formula & space group & system & method & volume [A^3/atom] \\
\hline
RbCuU2V2O12 & P2_1/c, no. 14 & - & DFT (r2SCAN) & 18.7 \\
RhCu7 & Fm-3m, no. 225 & +2% biaxial strain in the (001) plane & GFN1-xTB (tight binding) & 13.9 \\
Ti2RuO6 & P-42_1m, no. 113 & no spin & DFT (r2SCAN) & 10.4 \\
Y3C2Sb & P6_3/mmc, no. 194 & - & DFT (r2SCAN) & 20.4 \\
YMn9Fe3 & C2/m & - & DFT (r2SCAN) & 14.6 \\
PbSi6CGe6 & Cm, no. 8 & +1% biaxial strain in the (001) plane & DFT (r2SCAN) & 20.7 \\
LuPtSn & F-43m, no. 216 & - & DFT (r2SCAN) & 23.2 \\
BaCa2PbI8 & P2/m, no. 10 & - & r²SCAN+rVV10 & 44.2 \\